Ba4HfAs4 (space group P42/nmc) by r2SCAN+rVV10 -> VB1–VB2 splitting 0.00 eV